First-principles data

Calculations on monoclinic GeRuSiO₆ (P2₁/c, No. 14) with r2SCAN yield a volume of the conventional unit cell of 435.2 Å³ and a number of formula units Z of 4.
With MACE-MPA-0 (machine-learned potential), we obtain for hexagonal HfPdNiAl (P6₃mc, No. 186) a volume of the conventional unit cell of 126.6 Å³, a number of atoms in the cell of 8 and a volume per atom of 15.82 Å³.
With r2SCAN, we obtain for monoclinic BaScF₅ (C2/m, No. 12) a volume of the conventional unit cell (14 atoms) of 207.6 Å³.
With r2SCAN+rVV10, we obtain for monoclinic InSbBr₆ (C2, No. 5) a volume of the conventional unit cell (16 atoms) of 517.4 Å³ and a volume per atom of 32.34 Å³.
With PBEsol, we obtain for monoclinic AgAl₅ (C2/m, No. 12) a volume of the conventional unit cell (12 atoms) of 194.8 Å³.
With r2SCAN, we obtain for hexagonal NaAgC₂ (P6̄m2, No. 187) a volume of the conventional unit cell (Z = 1) of 87.32 Å³ and a volume per atom of 21.83 Å³.
With PBEsol, we obtain for Pt5NiSi3 (Amm2) a volume of the conventional unit cell of 251.1 Å³, a number of atoms in the cell of 18 and a volume per atom of 13.95 Å³.
With r2SCAN, we obtain for orthorhombic Ti₂VSi₃ (Amm2, No. 38) a volume of the conventional unit cell of 166.6 Å³ and a number of atoms in the cell of 12.